DFT results

Within r2SCAN, AgGaGeS$_4$ [P1] is found to have a first-neighbor distance r(Ge–S) of 2.18 Å, a first-neighbor distance r(Ga–S) of 2.25 Å and a first-neighbor distance r(Ag–S) of 2.55 Å.

Within r2SCAN, Ti$_5$S$_8$ [C2/m] is found to have a first-neighbor distance r(Ti–S) of 2.38 Å.

TiNbCo [Cmcm] was studied in r2SCAN, where its first-neighbor distance r(Ti–Co) equals 2.63 Å and its first-neighbor distance r(Nb–Co) equals 2.65 Å.

Within r2SCAN, La2Mn3FeSi4 [P-4m2] is found to have a first-neighbor distance r(Fe–Si) of 2.42 Å, a first-neighbor distance r(Mn–Si) of 2.42 Å and a first-neighbor distance r(La–Si) of 3.20 Å.

Within r2SCAN, YScPTe [R3m] is found to have a first-neighbor distance r(Sc–P) of 2.64 Å, a first-neighbor distance r(Y–P) of 2.80 Å and a first-neighbor distance r(Sc–Te) of 3.00 Å.

Ca$_2$CoPdO$_5$ [Cmc2$_1$] was studied in r2SCAN+U, where its first-neighbor distance r(Co–O) equals 1.90 Å, its first-neighbor distance r(Pd–O) equals 2.00 Å and its first-neighbor distance r(Ca–O) equals 2.31 Å.

MgTiCo4 [F-43m] was studied in r2SCAN, where its d$_{NN}$(Co–Co) equals 2.37 Å, its first-neighbor distance r(Mg–Co) equals 2.79 Å and its first-neighbor distance r(Ti–Co) equals 2.79 Å.

Sr$_6$Sn$_2$NF [Fm$\bar{3}$m] was studied in r2SCAN+rVV10, where its first-neighbor distance r(Sr–N) equals 2.51 Å, its first-neighbor distance r(Sr–F) equals 2.68 Å and its first-neighbor distance r(Sr–Sn) equals 3.67 Å.

Within r2SCAN+U, AgNi$_2$RuO$_6$ [R3] is found to have a first-neighbor distance r(Ru–O) of 1.90 Å, a first-neighbor distance r(Ni–O) of 1.98 Å and a first-neighbor distance r(Ag–O) of 2.14 Å.

La$_2$Ir$_4$PdAs$_3$ [P$\bar{4}$m2] was studied in r2SCAN, where its first-neighbor distance r(Ir–As) equals 2.37 Å, its first-neighbor distance r(Ir–Pd) equals 2.57 Å and its first-neighbor distance r(La–Ir) equals 3.19 Å.

Within r2SCAN, Pd$_6$In$_2$Bi [P$\bar{6}$2m] is found to have a first-neighbor distance r(Pd–In) of 2.66 Å and a first-neighbor distance r(Pd–Bi) of 2.76 Å.

Within r2SCAN, NbFeIr$_2$ [P4/mmm] is found to have a first-neighbor distance r(Fe–Ir) of 2.71 Å and a first-neighbor distance r(Nb–Ir) of 2.71 Å.

YTi$_3$Bi$_4$ [Fmmm] was studied in r2SCAN, where its first-neighbor distance r(Ti–Bi) equals 2.90 Å and its first-neighbor distance r(Y–Bi) equals 3.13 Å.

Within r2SCAN, Ba2Zn4SnGe3 [P-4m2] is found to have a first-neighbor distance r(Zn–Ge) of 2.54 Å, a first-neighbor distance r(Zn–Sn) of 2.74 Å and a first-neighbor distance r(Ba–Zn) of 3.44 Å.

Within r2SCAN, Rb$_2$SrNp$_2$O$_7$ [I4/mmm] is found to have a first-neighbor distance r(Np–O) of 1.96 Å, a first-neighbor distance r(Sr–O) of 2.85 Å and a first-neighbor distance r(Rb–O) of 2.86 Å.

Cu$_3$FeSe$_4$ [Pmn2$_1$] was studied in r2SCAN, where its first-neighbor distance r(Fe–Se) equals 2.36 Å and its first-neighbor distance r(Cu–Se) equals 2.37 Å.

TiTa$_3$ [P4/mmm] was studied in r2SCAN, where its d$_{NN}$(Ta–Ta) equals 2.85 Å and its first-neighbor distance r(Ti–Ta) equals 2.85 Å.

Within r2SCAN+U, AmWO$_4$ [C2/c] is found to have a first-neighbor distance r(W–O) of 1.86 Å and a first-neighbor distance r(Am–O) of 2.38 Å.

Sc2NbSi2 [P4/mbm] was studied in r2SCAN, where its d$_{NN}$(Si–Si) equals 2.44 Å, its first-neighbor distance r(Sc–Si) equals 2.72 Å and its first-neighbor distance r(Nb–Si) equals 2.73 Å.

La$_5$Sc [P$\bar{6}$2m] was studied in r2SCAN, where its d$_{NN}$(La–La) equals 3.41 Å and its first-neighbor distance r(La–Sc) equals 3.54 Å.

NiTeS [Pmn2$_1$] was studied in r2SCAN, where its first-neighbor distance r(Ni–S) equals 2.45 Å and its first-neighbor distance r(Te–S) equals 2.47 Å.

Within r2SCAN, Mg$_3$NiRh$_2$Zn$_3$ [P$\bar{6}$2m] is found to have a first-neighbor distance r(Ni–Zn) of 2.51 Å, a first-neighbor distance r(Rh–Zn) of 2.61 Å and a first-neighbor distance r(Mg–Rh) of 2.69 Å.

Sr$_2$Pt$_2$Ge [C2/c] was studied in r2SCAN, where its first-neighbor distance r(Pt–Ge) equals 2.58 Å and its first-neighbor distance r(Sr–Pt) equals 3.12 Å.

Y$_2$NiRu [Amm2] was studied in r2SCAN, where its first-neighbor distance r(Ni–Ru) equals 2.40 Å and its first-neighbor distance r(Y–Ru) equals 2.95 Å.

Within r2SCAN, MgO [P3m1] is found to have a first-neighbor distance r(Mg–O) of 1.97 Å.

Y$_2$Ta$_2$C$_3$ [C2/m] was studied in r2SCAN, where its first-neighbor distance r(Ta–C) equals 2.14 Å and its first-neighbor distance r(Y–C) equals 2.51 Å.

Y$_3$Mg$_3$Pt$_2$Ga [P$\bar{6}$2m] was studied in r2SCAN, where its first-neighbor distance r(Mg–Ga) equals 2.76 Å, its first-neighbor distance r(Mg–Pt) equals 2.83 Å and its first-neighbor distance r(Y–Pt) equals 3.02 Å.

Within r2SCAN, RbGdO$_2$ [R$\bar{3}$m] is found to have a first-neighbor distance r(Gd–O) of 2.35 Å and a first-neighbor distance r(Rb–O) of 2.93 Å.

C$_{18}$H$_{12}$Cl$_3$OP [P$\bar{1}$] was studied in r2SCAN+rVV10, where its first-neighbor distance r(C–H) equals 1.08 Å, its d$_{NN}$(C–C) equals 1.39 Å, its first-neighbor distance r(P–O) equals 1.49 Å and its first-neighbor distance r(C–Cl) equals 1.73 Å.

Within r2SCAN, SrNiPdAl$_5$ [Imm2] is found to have a first-neighbor distance r(Ni–Al) of 2.27 Å, a first-neighbor distance r(Pd–Al) of 2.40 Å and a first-neighbor distance r(Sr–Ni) of 3.30 Å.

Within r2SCAN, Ca$_2$Pd$_3$Au$_3$ [Pmmm] is found to have a first-neighbor distance r(Ca–Pd) of 2.87 Å, a first-neighbor distance r(Pd–Au) of 2.87 Å and a d$_{NN}$(Au–Au) of 2.94 Å.

Sr$_2$CaNpO$_6$ [P2$_1$/c] was studied in r2SCAN, where its first-neighbor distance r(Np–O) equals 2.06 Å, its first-neighbor distance r(Ca–O) equals 2.32 Å and its first-neighbor distance r(Sr–O) equals 2.50 Å.